DFT results

| Compound | Space group | Method | Result |
|---|---|---|---|
| rhombohedral EuSn2I6 | R-3m | r2SCAN+rVV10 | Sn–I nearest-neighbor distance 3.19 Å; Eu–I nearest-neighbor distance 3.22 Å |
| tetragonal HfZr3Rh4 | P4/mmm | r²SCAN | Hf–Rh nearest-neighbor distance 2.79 Å; Zr–Rh nearest-neighbor distance 2.83 Å |
| CaAgAu2 | Pmmn | r²SCAN | Ag–Au nearest-neighbor distance 2.93 Å; Ca–Au nearest-neighbor distance 3.02 Å |
| hexagonal Mg3NiPd2Ga3 | P-62m | r²SCAN | Ni–Ga nearest-neighbor distance 2.48 Å; Pd–Ga nearest-neighbor distance 2.67 Å; Mg–Pd nearest-neighbor distance 2.73 Å |
| rhombohedral MgAuZnGa | R3m | r²SCAN | Au–Ga nearest-neighbor distance 2.57 Å; Mg–Au nearest-neighbor distance 2.65 Å; Au–Zn nearest-neighbor distance 2.75 Å |
| cubic La2CoRuAl6 | Fm-3m | r²SCAN | Co–Al nearest-neighbor distance 2.26 Å; Ru–Al nearest-neighbor distance 2.38 Å; La–Al nearest-neighbor distance 3.28 Å |
| orthorhombic Mg2IrZn | Cmcm | r²SCAN | shortest Zn–Zn distance 2.42 Å; Ir–Zn nearest-neighbor distance 2.49 Å; Mg–Ir nearest-neighbor distance 2.69 Å |
| V6Cr5Co | Immm | r²SCAN | V–Cr nearest-neighbor distance 2.52 Å; V–Co nearest-neighbor distance 2.53 Å |
| cubic RaSrMnAmO6 | F-43m | r2SCAN+U | Mn–O nearest-neighbor distance 1.93 Å; Am–O nearest-neighbor distance 2.19 Å; Ra–O nearest-neighbor distance 2.92 Å; Sr–O nearest-neighbor distance 2.92 Å |
| monoclinic C10H20N2O6 | P21/c | r2SCAN+rVV10 | H–N nearest-neighbor distance 1.04 Å; C–H nearest-neighbor distance 1.09 Å; C–O nearest-neighbor distance 1.25 Å |
| monoclinic PuH2Br6 | C2/c | r2SCAN+rVV10 | H–Br nearest-neighbor distance 1.44 Å; Pu–Br nearest-neighbor distance 2.64 Å |
| tetragonal YbAgAuSi2 | I-4m2 | r²SCAN | shortest Si–Si distance 2.28 Å; Ag–Si nearest-neighbor distance 2.56 Å; Au–Si nearest-neighbor distance 2.56 Å; Yb–Si nearest-neighbor distance 3.19 Å |
| cubic Mn2FeGa | Fm-3m | r²SCAN | Mn–Fe nearest-neighbor distance 2.58 Å; Mn–Ga nearest-neighbor distance 2.58 Å |
| orthorhombic La2MnN3 | Immm | r²SCAN | Mn–N nearest-neighbor distance 1.96 Å; La–N nearest-neighbor distance 2.50 Å |
| orthorhombic NiRh2Zn8 | Immm | r²SCAN | Ni–Zn nearest-neighbor distance 2.50 Å; shortest Zn–Zn distance 2.51 Å; Rh–Zn nearest-neighbor distance 2.55 Å |
| monoclinic Y2Zr3Ge4 | P21/c | r²SCAN | Zr–Ge nearest-neighbor distance 2.73 Å; Y–Ge nearest-neighbor distance 2.91 Å |